First-principles data

diamond-cubic Ge in Fd-3m, P on Ge's site next to Sb on Ge's site / HSE06 (remark: shallow levels aren't counted) / maximum stable charge 2 e / lowest stable charge state 0 e
Cu2SiSe3 in Cc, F_{Se}, site 4a at 0.38 0.42 0.12, in the growth that favours it most / r2SCAN with HSE06 band edges / energy of formation for net charge +1 with the electron chemical potential at the VBM 1.04 eV / energy of formation for net charge -1 with the electron chemical potential at the VBM 2.81 eV
Ga8N5P3 in P3m1 / r2SCAN / average volume per atom 14.4 Å³ per atom
W2Mn3Si in P6_3/mmc / r2SCAN / crystallographic density Dx 12.23 g/cc / cohesive energy (E_coh) 5.19 eV atom⁻¹ / density of states at the Fermi level 0.45 per eV per atom
CuInTeS in I2_12_12_1 / r2SCAN+rVV10 / average volume per atom 25.1 Å³ per atom
Si(110) (Fd-3m)/Ba2TiO4(10-1) (P2_1/c) stack / r2SCAN+rVV10 / interfacial work of separation 1.72 J/m^2 / shortest nearest-neighbor distance across the interface 1.70 angstrom / interfacial dipole 2.76 eV
CaSc2HfS6 in R3 / r2SCAN / number of 3d electrons per scandium atom in filled states 1.6 / number of 5d electrons per hafnium atom in filled states 2.5 / number of 3p electrons per sulfur atom in filled states 4.9 / centroid of the occupied S 3p PDOS (E_VBM = 0) -2.01 eV
MgSnO3 in P21/m, on the lattice of MgGeO3 / HSE06+D3 / lowest optical phonon frequency at Γ (imaginary shown as negative) 37.28 cm-1
SrHf4(AsO4)6 in R-3 / r2SCAN / vibrational frequency with the highest IR intensity 805 cm-1 / infrared intensity IIR of the strongest IR-active phonon 8159 km/mol / total integrated IR intensity 30715 km/mol / ωLO,max 1033 cm-1
KAmNb4O12 in Amm2 / r2SCAN / average volume per atom 13.6 Å³ per atom
Zr2Rh3Cu in P-3m1 / r2SCAN (remark: metallic, and in good metals electrons carry most of the heat) / B/G ratio 6.41 / longitudinal speed of sound 4.85 km s⁻¹ / transverse sound velocity 1.74 km s⁻¹ / Debye-averaged speed of sound 1.98 km s⁻¹ / Debye temperature θD 234 K / amorphous limit of the lattice thermal conductivity 0.73 W m⁻¹ K⁻¹
BaV6S8 in R-3 / r2SCAN / enthalpy of formation -1.34 eV atom⁻¹
Hf3Co2IrGa3 in P-62m / r2SCAN / average Hf Bader charge 1.57 e / average Co Bader charge -1.28 e / average Ir Bader charge -1.55 e / average Ga Bader charge -0.20 e
YSi2(10-10) (P6/mmm)/BaSrTi2O6(110) (I4mm) [perovskite (100)] interface / r2SCAN+rVV10 with HSE06 band edges (remark: this method failed a lab check: a barrier's change between two metals on one substrate) / n-type SBH 0.27 eV / p-type SBH 3.04 eV
La2Mn2O3Se2 in I4/mmm / r2SCAN / La RMS displacement per axis at 298 K 0.079 angstrom / Mn RMS displacement per axis at 298 K 0.117 angstrom / O RMS displacement per axis at 298 K 0.104 angstrom / Se RMS displacement per axis at 298 K 0.095 angstrom
Mn2TiO6 in P-31m / r2SCAN+U and HSE06 / vibrational frequency with the highest IR intensity 488 cm-1 / infrared intensity IIR of the strongest IR-active phonon 6260 km/mol / total integrated IR intensity 17068 km/mol / ωLO,max 797 cm-1
AgLi2PS4 in I-42m, +6.75% shear strain between [100] and [001] / PET-OMat-S (machine-learned potential) (remark: without LO-TO splitting) / ω_max(Γ) 511 cm-1
Co2FeAl0.25Si0.75 in Fm-3m, random mixed crystal / r2SCAN / mean nearest-neighbor Co–Al bond distance 2.46 angstrom / mean nearest-neighbor Co–Si bond distance 2.42 angstrom
Al2TeSe2 in I4_1md, V_{Se} / HSE06 / (+2/0) defect level above the top of the valence band 1.01 eV / (+2/0) defect level below the bottom of the conduction band 2.28 eV / (0/-1) defect level above the top of the valence band 2.07 eV / (0/-1) defect level below the bottom of the conduction band 1.22 eV / (-1/-2) defect level above the top of the valence band 2.53 eV / (-1/-2) defect level below the bottom of the conduction band 0.75 eV
Bi4Ge3O12(110) (I-43d)/ZnTe(110) (F-43m) stack / r2SCAN+rVV10 / interfacial work of separation 0.44 J/m^2 / shortest nearest-neighbor distance across the interface 1.91 angstrom / interfacial dipole -0.69 eV
Sr2Zr3O8 in C2/m, at 8 GPa / HSE06 / average volume per atom 14.4 Å³ per atom
NbVCAs in P6_3mc / r2SCAN / wavelength of the reflectance dip 390 nm / reflectance at the dip minimum 43 %
NbCo5 in F-43m / r2SCAN / theoretical bandgap energy 0.00 eV
Pb6Se3TeS2 in C2/m / PBEsol / lowest optical phonon frequency at Γ (imaginary shown as negative) -37.75 cm-1
K3AgF7 in Cm / r2SCAN + spin-orbit coupling / magnetic anisotropy constant K 0.17 MJ/m³ / magneto-crystalline anisotropy energy E_MCA 0.20 meV per magnetic atom / spin magnetization 0.06 T
WMoPt2 in P4/mmm, on the lattice of WMoRh2 / LDA / lowest optical phonon frequency at Γ (imaginary shown as negative) 112.4 cm-1
ScInGaAlN4 in Pm / PBEsol / frequency of the highest optical mode at Γ in the computed cell 687.4 cm-1 / formation energy referenced to the Pm phases of ScIn2AlN4 and ScGa2AlN4 34.21 meV atom⁻¹
V3Se in I-42m / HSE06 (remark: doubtful: it includes the strain energy of another functional's geometry) / enthalpy of formation -0.36 eV atom⁻¹
Cs2Hg3I8·H2O in Cm / r2SCAN+rVV10 shifted to the HSE06 gap / index of refraction along b at a wavelength of 589 nm 2.21 / refractive index at 589 nm for light polarized at 23° to a 2.25 / refractive index at 41° from [001] at a wavelength of 589 nm 2.38
UPt2P2 in P4/nmm / HISS / magnetization M 0.44 μ_B/atom
Fm-3m PbF2(110) on P63/mmc AgAlO2(10-10) / r2SCAN+rVV10 with HSE06 band edges / Ev(PbF2) - Ev(AgAlO2) -2.15 eV / Ec(PbF2) - Ec(AgAlO2) 0.398 eV
CuGaAl2O5 in C2/m / r2SCAN / crystallographic density Dx 4.87 g/cc / ΔE vs. competing phases 64 meV atom⁻¹ / cohesive energy (E_coh) 5.58 eV atom⁻¹